First-principles data

monoclinic iron tetrapolyvanadate (Fe2V4O13) (P21/c) by r²SCAN+U shifted to the HSE06 gap → principal refractive index at 589 nm (axis inclined 43° to c) 2.15, RI at 589 nm (vibration direction 29° from a) 2.17, n_b(589 nm) 2.20
La2CrVS6 (P21/c) by r²SCAN shifted to the HSE06 gap → refractive index along the a axis at 589 nm 3.13, refractive index at 589 nm normal to the ab plane 3.46, n_b(589 nm) 3.46
Rb3LiPa3S8 (R-3m) by r²SCAN+rVV10 shifted to the HSE06 gap → n_o(589 nm) 1.94, refractive index for 589 nm light polarised parallel to the c-axis 2.03
orthorhombic lanthanum niobium oxide (La3NbO7) (Cmcm) by r²SCAN shifted to the HSE06 gap → refractive index along the a axis at 589 nm 2.17, n_b(589 nm) 2.15, refractive index for 589 nm light polarised parallel to the c-axis 2.14
monoclinic thallium copper carbonate (Tl2Cu(CO3)2) (P21/c) by r²SCAN shifted to the HSE06 gap → principal refractive index at 589 nm (axis inclined 37° to c) 1.95, n_b(589 nm) 1.98, RI at 589 nm (vibration direction 16° from a) 2.01
monoclinic rubidium sodium thorium sulfide (Rb3NaTh2S6) (C2/m) by r²SCAN+rVV10 shifted to the HSE06 gap → refractive index at 589 nm normal to the ab plane 2.13, n_b(589 nm) 2.22, refractive index along the a axis at 589 nm 2.22
triclinic lutetium pyrogermanate (Lu2Ge2O7) (P-1) by r²SCAN shifted to the HSE06 gap → RI at 589 nm (vibration direction 34° from a) 1.86, principal refractive index at 589 nm (axis inclined 37° to c) 1.89, 589 nm refractive index along an indicatrix axis inclined at 45° to b 1.92
NaLi2AsS4 (Pmn21) by r²SCAN shifted to the HSE06 gap → refractive index along the a axis at 589 nm 2.14, n_b(589 nm) 2.15, refractive index for 589 nm light polarised parallel to the c-axis 2.13
monoclinic lithium yttrium indium sulfide (Li2YInS4) (P2/m) by r²SCAN shifted to the HSE06 gap → RI at 589 nm (almost normal to the bc plane) 2.50, n_b(589 nm) 2.60, principal refractive index at 589 nm (axis inclined 9° to c) 2.60
orthorhombic zirconium tin fluoride (ZrSn3F10) (Cmcm) by r²SCAN shifted to the HSE06 gap → refractive index along the a axis at 589 nm 1.81, n_b(589 nm) 1.81, refractive index for 589 nm light polarised parallel to the c-axis 1.86
Tl2InPaF8 (I-4m2) by r²SCAN shifted to the HSE06 gap → n_o(589 nm) 1.86, refractive index for 589 nm light polarised parallel to the c-axis 1.87
monoclinic V3AsO9 (Cc) by r²SCAN shifted to the HSE06 gap → principal refractive index at 589 nm (axis inclined 49° to c) 1.99, n_b(589 nm) 2.01, RI at 589 nm (vibration direction 15° from a) 2.04
monoclinic NaGeO(PO4) (C2/c) by r²SCAN shifted to the HSE06 gap → RI at 589 nm (almost normal to the bc plane) 1.70, n_b(589 nm) 1.72, principal refractive index at 589 nm (axis inclined 7° to c) 1.73
trigonal Ra3Fe2CmO9 (P-3m1) by r²SCAN+U shifted to the HSE06 gap → n_o(589 nm) 3.28, refractive index for 589 nm light polarised parallel to the c-axis 3.95
orthorhombic BaNb2Xe5F22 (Fmmm) by r²SCAN shifted to the HSE06 gap → refractive index along the a axis at 589 nm 1.52, n_b(589 nm) 1.73, refractive index for 589 nm light polarised parallel to the c-axis 1.61
MgO (R-3m) by r²SCAN shifted to the HSE06 gap → n_o(589 nm) 1.72, refractive index for 589 nm light polarised parallel to the c-axis 1.71; vs lab value: MgO (Fm-3m): refractive index 1.736 (mean index); MgO (periclase, Fm-3m): refractive index 1.74 (visible light)
ferroelectric lithium niobate (R3c) by r²SCAN shifted to the HSE06 gap → n_o(589 nm) 2.26, refractive index for 589 nm light polarised parallel to the c-axis 2.16; vs lab value: refractive index 2.3 (single crystal, in the basal plane, typical value), refractive index 2.23 (single crystal, at 589 nm, along c)
monoclinic magnesium palladium fluoride (MgPd2F8) (C2/m) by r²SCAN shifted to the HSE06 gap → refractive index n at 589 nm for polarisation normal to (100) 1.82, n_b(589 nm) 1.84, refractive index for 589 nm light polarised parallel to the c-axis 2.55
orthorhombic Ba3P2O (Pbam) by r²SCAN+rVV10 shifted to the HSE06 gap → refractive index along the a axis at 589 nm 2.95, n_b(589 nm) 3.14, refractive index for 589 nm light polarised parallel to the c-axis 3.08
rhombohedral NaLaTeS (R-3m) by r²SCAN+rVV10 shifted to the HSE06 gap → n_o(589 nm) 2.51, refractive index for 589 nm light polarised parallel to the c-axis 2.50
trigonal lithium thallium rhodium chloride (LiTl2RhCl6) (P-3m1) by r²SCAN+rVV10 shifted to the HSE06 gap → n_o(589 nm) 2.14, refractive index for 589 nm light polarised parallel to the c-axis 2.11
trigonal barium cobalt fluoride (Ba2Co2F11) (P32) by r²SCAN+U shifted to the HSE06 gap → n_o(589 nm) 1.58, refractive index for 589 nm light polarised parallel to the c-axis 1.63
W3Se4S2 (P-6m2) by r²SCAN+rVV10 shifted to the HSE06 gap → n_o(589 nm) 4.53, refractive index for 589 nm light polarised parallel to the c-axis 3.10
Sr2ZrMoO6 (P21/c) by r²SCAN+U shifted to the HSE06 gap → RI at 589 nm (vibration direction 45° from a) 1.85, refractive index approximately perpendicular to (001) at a wavelength of 589 nm 1.98, 589 nm refractive index along an indicatrix axis inclined at 45° to b 2.31